First-principles data

zincblende beryllium selenide in F-43m, #216 by r2SCAN+D4 -> volume of the unit cell 136.1 Å³, number of formula units Z 4
tetragonal palladium(II) selenide in P4_2/mbc, #135 by LAK -> volume of the unit cell 1029 Å³, number of formula units Z 24
rhombohedral In5N2AsSb2 in R3m, #160 by PBEsol -> volume of the unit cell (hexagonal axes) 741.6 Å³, number of formula units Z 3
orthorhombic V4Cu3AgO12 in Immm, #71 by PBE+U -> volume of the unit cell 402.8 Å³, number of formula units Z 2
tetragonal SnC9Si2 in P-4m2, #115 by PBEsol -> volume of the unit cell (12 atoms) 102.9 Å³, volume per atom 8.572 Å³
monoclinic Al6PtCd5Cu6S18 in Cm, #8 by r2SCANh -> volume of the unit cell (Z = 2) 1460 Å³
tetragonal TiHfSrBaO6 in P4_2/mmc, #131 by MACE-MPA-0+D3(BJ) (machine-learned potential) -> volume of the unit cell (20 atoms) 267.3 Å³, volume per atom 13.37 Å³
hexagonal strontium peroxide in P6_3/mmc, #194 by r²SCAN -> volume of the unit cell 99.60 Å³, number of atoms in the cell 6, volume per atom 16.60 Å³
monoclinic Al2Si2AsP in Cm, #8 by AM05 -> volume of the unit cell 510.3 Å³, number of atoms in the cell 24
monoclinic SnLi2GeO4 in Cm, #8 by r²SCAN -> volume of the unit cell 194.7 Å³, number of atoms in the cell 16
orthorhombic VMnCoS4 in Imma, #74 by MACE-MPA-0 (machine-learned potential) -> volume of the unit cell (Z = 4) 456.3 Å³
hexagonal GaInY2Se6 in P-6m2, #187 by PET-OMat-S (machine-learned potential) -> volume of the unit cell 282.1 Å³, number of formula units Z 1